With HSE06 + SOC, we obtain for tetragonal lanthanum molybdenum nitride (La3MoN5) [I4/mcm, tetragonal] a undoped conductivity over relaxation time (900 K) of 0.0018 ×10¹⁸ per Ω m s.
Calculations on Sn5SeS4 [C2/m] with HSE06 + SOC yield a undoped conductivity over relaxation time (300 K) of 0.60 ×10¹⁸ per Ω m s, a undoped conductivity over relaxation time (600 K) of 4.7 ×10¹⁸ per Ω m s and a undoped conductivity over relaxation time (900 K) of 11 ×10¹⁸ per Ω m s.
Calculations on trigonal magnesium beryllium phosphide (MgBe2P2) [P-3m1, trigonal] with r²SCAN + SOC (remark: The undoped crystal's own electrons and holes change the coefficient by 10 μV/K or more up to 10¹⁸ per cm³ at 900 K, and the second set's often at heavier doping and lower temperature too. Those values hang on the gap, and on giving electrons and holes the same relaxation time. r2SCAN usually makes a gap too narrow. HSE06 gives these bands a gap of 1.26 eV) yield a undoped conductivity over relaxation time (a, 600 K) of 0.00020 ×10¹⁸ per Ω m s, a undoped conductivity over relaxation time (a, 900 K) of 0.012 ×10¹⁸ per Ω m s, a undoped conductivity over relaxation time (c, 600 K) of 0.00021 ×10¹⁸ per Ω m s and a undoped conductivity over relaxation time (c, 900 K) of 0.012 ×10¹⁸ per Ω m s.
Calculations on TiCoP [Pnma] with r²SCAN + SOC (remark: The undoped crystal's own electrons and holes change the coefficient by 10 μV/K or more up to 10²¹ per cm³ at 300 K, up to 10²¹ at 600 K and up to 10²¹ at 900 K, and the second set's often at heavier doping and lower temperature too. Those values, of which some even have their sign reversed, hang on the overlap, and on giving electrons and holes the same relaxation time. r2SCAN can close a real gap. HSE06 gives these bands no gap) yield a undoped conductivity over relaxation time (300 K) of 22 ×10¹⁸ per Ω m s, a undoped conductivity over relaxation time (600 K) of 30 ×10¹⁸ per Ω m s and a undoped conductivity over relaxation time (900 K) of 37 ×10¹⁸ per Ω m s.
Calculations on Ag2CdSnTe4 [I-42m] with HSE06 + SOC yield a undoped conductivity over relaxation time (a, 300 K) of 0.00045 ×10¹⁸ per Ω m s, a undoped conductivity over relaxation time (a, 600 K) of 0.053 ×10¹⁸ per Ω m s, a undoped conductivity over relaxation time (a, 900 K) of 0.34 ×10¹⁸ per Ω m s, a undoped conductivity over relaxation time (c, 300 K) of 0.00045 ×10¹⁸ per Ω m s, a undoped conductivity over relaxation time (c, 600 K) of 0.053 ×10¹⁸ per Ω m s and a undoped conductivity over relaxation time (c, 900 K) of 0.32 ×10¹⁸ per Ω m s.
Calculations on monoclinic AuGeP [C2, monoclinic] with r²SCAN + SOC (remark: The undoped crystal's own electrons and holes change the coefficient by 10 μV/K or more up to 10¹⁸ per cm³ at 600 K and up to 10¹⁹ at 900 K, and the second set's often at heavier doping and lower temperature too. Those values hang on the gap, and on giving electrons and holes the same relaxation time. r2SCAN usually makes a gap too narrow. HSE06 gives these bands a gap of 0.57 eV) yield a undoped conductivity over relaxation time (best conducting, 300 K) of 0.0020 ×10¹⁸ per Ω m s, a undoped conductivity over relaxation time (best conducting, 600 K) of 0.26 ×10¹⁸ per Ω m s, a undoped conductivity over relaxation time (best conducting, 900 K) of 1.9 ×10¹⁸ per Ω m s, a undoped conductivity over relaxation time (second, 300 K) of 0.00075 ×10¹⁸ per Ω m s, a undoped conductivity over relaxation time (second, 600 K) of 0.10 ×10¹⁸ per Ω m s and a undoped conductivity over relaxation time (second, 900 K) of 0.75 ×10¹⁸ per Ω m s.
With HSE06 + SOC, we obtain for monoclinic Ge5Se4S [C2/m, monoclinic] a undoped conductivity over relaxation time (300 K) of 0.095 ×10¹⁸ per Ω m s, a undoped conductivity over relaxation time (600 K) of 1.1 ×10¹⁸ per Ω m s and a undoped conductivity over relaxation time (900 K) of 3.4 ×10¹⁸ per Ω m s.
Calculations on Cu2CdGeSe4 [Pc] with r²SCAN + SOC (remark: The undoped crystal's own electrons and holes change the coefficient by 10 μV/K or more up to 10¹⁸ per cm³ at 300 K, up to 10¹⁹ at 600 K and up to 10²⁰ at 900 K, and the second set's often at heavier doping and lower temperature too. Those values, of which some even have their sign reversed, hang on the gap, and on giving electrons and holes the same relaxation time. r2SCAN usually makes a gap too narrow. HSE06 gives these bands a gap of 0.85 eV) yield a undoped conductivity over relaxation time (best conducting, 300 K) of 0.050 ×10¹⁸ per Ω m s, a undoped conductivity over relaxation time (best conducting, 600 K) of 0.57 ×10¹⁸ per Ω m s, a undoped conductivity over relaxation time (best conducting, 900 K) of 1.6 ×10¹⁸ per Ω m s, a undoped conductivity over relaxation time (second, 300 K) of 0.040 ×10¹⁸ per Ω m s, a undoped conductivity over relaxation time (second, 600 K) of 0.48 ×10¹⁸ per Ω m s and a undoped conductivity over relaxation time (second, 900 K) of 1.3 ×10¹⁸ per Ω m s.